{"formula": "La2Pd5Sn", "sg": "I4mm, no. 107", "xc": "DFT-r2SCAN", "width of the hyperbolic frequency range [eV]": 0.00, "absorptive part ε_2 of the interband dielectric function averaged from 800 to 2500 nm": 43}